| formula | symmetry | functional | remark | result |
|---|---|---|---|---|
| TaNbSe6 | No. 6 | rev-vdW-DF2 | - | unit-cell volume (8 atoms) 170.9 Å³ |
| BaPtSb | No. 187 | GGA-PBEsol | - | cell volume V (3 atoms) 86.31 Å³; volume per atom 28.77 Å³ |
| BeSiAs2 | No. 187 | rev-vdW-DF2 | - | cell volume V (Z = 1) 71.85 Å³ |
| Mg3Sb2As4 | No. 8 | r2SCAN+rVV10 | - | volume of the unit cell 3336 Å³; number of formula units Z 16; volume per atom 23.17 Å³ |
| Ba3Si4 | P42/mnm | r²SCAN | - | volume of the unit cell 876.4 Å³; number of formula units Z 4 |
| YSc3O6 | P21/m | HSE | - | cell volume V 229.2 Å³; number of atoms in the cell 20; volume per atom 11.46 Å³ |
| AgCuF3 | No. 221 | LDA | - | unit cell volume (5 atoms) 57.33 Å³ |
| Ti2SeS | P-6m2 | GGA-PBEsol | - | unit cell volume 61.45 Å³; number of formula units Z 1 |
| InHf4N3 | No. 194 | LDA | - | volume of the unit cell 216.5 Å³; number of formula units Z 2; volume per atom 13.53 Å³ |
| CaZrTeO6 | P312 | PET-MAD-S 1.6 (machine-learned potential) | - | cell volume (9 atoms) 123.6 Å³ |
| HfZrCrN3 | No. 44 | GGA-PBE | doubtful | unit cell volume (Z = 2) 132.2 Å³ |
| NdCd4 | No. 74 | r²SCAN | - | volume of the conventional unit cell 486.2 Å³; number of formula units Z 4; volume per atom 24.31 Å³ |
| cubic RuSe2 | - | r2SCAN+D3(BJ) | - | volume of the unit cell (Z = 4) 209.9 Å³; volume per atom 17.49 Å³ |
| Mg6Zn5In2Sb2O18F2 | No. 82 | r²SCAN | - | volume of the conventional unit cell (140 atoms) 1597 Å³ |
| MgWO4 | I41/amd | PET-MAD-S 1.6 (machine-learned potential) | - | cell volume V (24 atoms) 302.7 Å³; volume per atom 12.61 Å³ |
| TiRuRhTl | No. 216 | LDA | - | volume of the unit cell 246.0 Å³; number of atoms in the cell 16 |
| perovskite KCoF3 | No. 221 | LDA | - | cell volume 61.25 Å³; number of atoms in the cell 5; volume per atom 12.25 Å³ |
| W2RuPt | No. 47 | GGA-PBEsol | - | unit cell volume 59.26 Å³; number of atoms in the cell 4 |
| B1 AgBr | - | revPBE | - | unit cell volume 210.5 Å³; number of atoms in the cell 8 |
| MoPt3NiSi7 | No. 25 | optPBE-vdW | - | unit-cell volume (Z = 1) 193.8 Å³; volume per atom 16.15 Å³ |
| EuDyCuS3 | No. 62 | r²SCAN | - | unit cell volume 508.6 Å³; number of atoms in the cell 24 |
| TiVCN | No. 99 | r²SCAN | - | volume of the unit cell 74.25 Å³; number of atoms in the cell 8; volume per atom 9.282 Å³ |
| Zn7S5SeTe | No. 160 | GGA-PBEsol | - | conventional cell volume (hexagonal axes) 720.3 Å³; number of formula units Z 3; volume per atom 17.15 Å³ |
| Cs2NaRhCl6 | No. 225 | WC | - | cell volume 1061 Å³; number of atoms in the cell 40; volume per atom 26.52 Å³ |